{"formula": "PdZn7", "sg": "Fm-3m", "xc": "TPSS", "conventional cell volume [Å³]": 439.3, "number of atoms in the cell": 32}
{"formula": "cobalt sulfarsenide", "sg": "P213", "xc": "PET-OMat-S (machine-learned potential)", "unit cell volume (Z = 4) [Å³]": 173.9, "volume per atom [Å³]": 14.49}
{"formula": "VSn2TaTe8", "sg": "P2/m", "xc": "r2SCAN+D3(BJ)", "unit cell volume (12 atoms) [Å³]": 353.7}
{"formula": "calcium orthotellurate", "sg": "P21/c", "xc": "HSEsol", "volume of the unit cell [Å³]": 252.8, "number of formula units Z": 2}
{"formula": "Al5InN6", "sg": "P2/m", "xc": "DFT (PBEsol)", "unit cell volume [Å³]": 108.6, "number of atoms in the cell": 12}
{"formula": "K7CrSb4", "sg": "Pmn21", "xc": "DFT (PBE)", "unit-cell volume [Å³]": 939.6, "number of formula units Z": 2}
{"formula": "RbAlAsH", "sg": "P3m1", "xc": "r2SCAN meta-GGA", "unit cell volume (Z = 1) [Å³]": 91.90, "volume per atom [Å³]": 22.98}
{"formula": "K2S2O6", "sg": "P321", "xc": "r2SCAN+rVV10", "unit cell volume [Å³]": 497.4, "number of formula units Z": 3, "volume per atom [Å³]": 16.58}